DFT results

According to DFT-r2SCAN, orthorhombic Ag1 Al2 Si1 Sr1 in Imm2 has a bulk modulus of 69 GPa.

At the optB88-vdW level, tetragonal Au1 In5 Sc1 in P4/mmm shows a density of states within about 0.2 eV of the Fermi level of 0.520 states/eV per atom.